Computed values

orthorhombic SiGe (Pmma, No. 51) by PET-OMAD-S (machine-learned potential) → conventional cell volume 84.95 Å³, number of formula units Z 2
Sb4AsTe7 (P-3m1) by r2SCAN+rVV10 → cell volume V (Z = 1) 377.5 Å³, volume per atom 31.46 Å³
TaNbMo2 (P2/m) by PET-MAD-S 1.6 (machine-learned potential) → unit cell volume 67.09 Å³, number of formula units Z 1
monoclinic WSTe (Cm, No. 8) by MACE-MPA-0+D3(BJ) (machine-learned potential) → volume of the unit cell (18 atoms) 384.0 Å³, volume per atom 21.33 Å³
cubic K2VBr6 (Fm-3m, No. 225) by PET-OMat-S (machine-learned potential) → unit cell volume (36 atoms) 1166 Å³
trigonal InGa2TeSe2 (P3m1, No. 156) by r2SCAN+D3(BJ) → unit cell volume (Z = 2) 337.2 Å³
O3-type sodium thiochromite by MACE-MPA-0 (machine-learned potential) → cell volume (hexagonal axes) 218.9 Å³, number of atoms in the cell 12
RuSbAs (P21/c) by r²SCAN → cell volume 238.4 Å³, number of atoms in the cell 12
tetragonal SiC3 (P-4m2, No. 115) by MACE-MPA-0 (machine-learned potential) → volume of the unit cell (4 atoms) 32.60 Å³, volume per atom 8.150 Å³
tetragonal MgPb4Se2Te3 (I-4m2, No. 119) by PBEsol → conventional cell volume 767.4 Å³, number of formula units Z 2
orthorhombic CrPO2S2 (Cmmm, No. 65) by MACE-MPA-0 (machine-learned potential) (remark: doubtful: it relaxed to a cell whose proportions differ from the given one's by over 8%) → unit cell volume 158.4 Å³, number of formula units Z 2
hexagonal Ti6HfSiC4 (P-6m2, No. 187) by PET-MAD-S 1.6 (machine-learned potential) → unit cell volume (Z = 1) 155.4 Å³
monoclinic GeZrO4 (Pc, No. 7) by PBEsol → unit cell volume 126.5 Å³, number of atoms in the cell 12
SnCl2 (P-3m1) by r2SCAN+rVV10 → unit cell volume 88.80 Å³, number of atoms in the cell 3
hexagonal Ca4Nb2O9 (P63/m, No. 176) by MACE-MPA-0 (machine-learned potential) → unit cell volume (30 atoms) 432.5 Å³
ilmenite zinc tin trioxide by PET-MAD-S 1.6 (machine-learned potential) → unit cell volume (hexagonal axes, 30 atoms) 341.9 Å³
trigonal Sc2N (P-3m1, No. 164) by r²SCAN → cell volume V 48.59 Å³, number of formula units Z 1
orthorhombic Tl3ZrF7 (Fmm2, No. 42) by PBE0 → unit cell volume (44 atoms) 876.9 Å³
monoclinic CuBr2·4H2O (P21/c, No. 14) by r2SCAN+U+rVV10 → conventional cell volume (30 atoms) 332.1 Å³
orthorhombic La5AuSn2 (Pbam, No. 55) by r²SCAN → unit cell volume 531.3 Å³, number of atoms in the cell 16, volume per atom 33.20 Å³
triclinic LiHg6Os7O24 (P-1, No. 2) by r2SCAN+rVV10 → cell volume (38 atoms) 451.1 Å³, volume per atom 11.87 Å³
monoclinic KVSi2O6 (C2/c, No. 15) by r2SCAN+U → unit cell volume (Z = 4) 457.2 Å³
VCr7 (Pm-3) by SevenNet-0 (machine-learned potential) → unit cell volume (Z = 1) 96.08 Å³
cubic LiRhO2 by r²SCAN → volume of the conventional unit cell (64 atoms) 609.9 Å³